DFT results

Compound, Symmetry, Functional, Result
Ta5Nb2, No. 139, DFT-r2SCAN, colour CIELAB (L*) 71; colour CIELAB (a*) 7; colour CIELAB (b*) -3; colour CIELAB (C*) 7
La5YSnSiC2, Immm, DFT-HSE06, transverse speed of sound in a polycrystal 2.881 km/s; elastic Debye temperature 316.9 K